* Fm-3m Au(111) on I-42d CuAlS2(101): r2SCAN+rVV10 shortest nearest-neighbor distance across the interface 2.43 Å, interface dipole (ID) 0.191 eV
* InSiS3 (P-31m, trigonal), at a temperature of 600 K: r2SCAN+rVV10 median free path of the heat carriers 42 nm, median group speed of heat-conducting phonon modes 3.1 km/s, median relaxation time of heat-carrying phonons 13 ps
* Zr2TaC3 (I4/mmm, tetragonal): r2SCAN bare plasma frequency ω_pl 5.45 eV, rms Fermi velocity ⟨v_F²⟩^(1/2) 8.19 ×10⁵ m/s, λ × ρ_0 13.6 ×10⁻¹⁶ Ω m², lowest plasma frequency ω_p 5.36 eV, maximum plasma energy ħω_p 5.63 eV, ρλ along the most favorable axis 13.0 ×10⁻¹⁶ Ω m²
* Ba2MgAg4Ge3 (P-4m2, tetragonal): r2SCAN partial DOS of Ba 5d states at E_F per eV and Ba atom 0.46, partial DOS of Ag 4d states at E_F per eV and Ag atom 0.081, partial DOS of Ge 4s states at E_F per eV and Ge atom 0.038, partial DOS of Ge 4p states at E_F per eV and Ge atom 0.64
* chalcopyrite BeSnAs2 (I-42d, tetragonal), antisite tin on the arsenic sublattice (Sn_As): r2SCAN with HSE06 band edges E(+/0) - E_VBM 0.06 eV, donor ionization energy (+/0) 1.27 eV, acceptor ionization energy (0/−) 0.52 eV, E_CBM - E(0/−) 0.82 eV
* LiAgPbN2 (P-4m2): PBEsol (remark: without LO-TO splitting) ω_max(Γ) 459 cm⁻¹
* V2CoIrGe2 (Pm): r2SCAN second-order elastic constant C11 313 GPa, second-order elastic constant C12 143 GPa, second-order elastic constant C13 136 GPa, second-order elastic constant C22 304 GPa, second-order elastic constant C23 134 GPa, second-order elastic constant C33 327 GPa
* K2AgNiBr6 (I4/m, tetragonal): r2SCAN+U+rVV10 μ_0M 0.042 T, spin polarization at the Fermi level 100 %
* KCuGaF6 (Pnma, orthorhombic): r2SCAN+U potassium electric field gradient (V_zz) 0.96 ×10²¹ V/m², electric field gradient asymmetry η at the potassium nucleus 0.65, magnitude of C_Q(K) 1.41 MHz, max. NQR freq. (K) 0.751 MHz, copper electric field gradient (V_zz) 26.2 ×10²¹ V/m², electric field gradient asymmetry η at the copper nucleus 0.32
* ordered Sn0.75Ge0.25 (P-4m2, tetragonal): r2SCAN linear strain along a (%) per 1% increase in volume 0.34, axial strain ε_c (%) at a volume strain of 1% 0.32
* amorphous In–Al–Sn–Zn–O (18.3 at.% In, 13.9 at.% Al, 4.4 at.% Sn, 3.2 at.% Zn and 60.2 at.% O): r2SCAN+rVV10 (remark: a learned potential made the glass; this method failed its lab check; its conductivities tend to be low) AF thermal conductivity at 600 K 0.915 W/m-K
* Al4Sb3As (P-43m), Co on Al's site, in the growth that favours it most: r2SCAN+rVV10 with HSE06 band edges formation energy for E_F in the middle of the band gap 1.84 eV